scheelite-type KReO<sub>4</sub>, (001) surface, terminated by 2 O over KRe, from the bulk band edges; DFT-r2SCAN; surface electron affinity χ 3.45 eV
SrCaSn [Pnma], (100) surface, terminated by Sr over Ca, from the bulk band edges; DFT-HSE06; surface electron affinity χ 1.70 eV
K<sub>4</sub>HgAs<sub>2</sub> [R-3m], (10-14) surface, terminated by K over As, from the bulk band edges; DFT-HSE06; surface electron affinity χ 1.59 eV
Ge4SeS3 [P-1], (001) surface, ending in 2 Ge over SeS, from the bulk band edges; r2SCAN+rVV10; surface electron affinity χ 3.69 eV
Cu<sub>2</sub>SiSe<sub>3</sub> [Cmc2<sub>1</sub>], (100) surface, terminated by CuSe over SiSe, from the bulk band edges; DFT-r2SCAN; surface electron affinity χ 3.88 eV
InAsO<sub>4</sub>·H<sub>2</sub>O [P-1], (010) surface, terminated by H (out of OH) over O, H, O (out of OH) and In, from the bulk band edges; DFT-HSE06; surface electron affinity χ 3.63 eV
C<sub>24</sub>H<sub>20</sub>BNa [I-42m], (100) surface, terminated by 2 H over 2 H, 2 C, 2 H, 2 C, 2 C and 2 C, from the bulk band edges; r2SCAN+rVV10; surface electron affinity χ 1.53 eV
AgInAl<sub>4</sub>Te<sub>8</sub> [C2], (001) surface, terminated by a half-occupied layer of Te over Al, Te, Te and InAl, from the bulk band edges; r2SCAN+rVV10; surface electron affinity χ 4.34 eV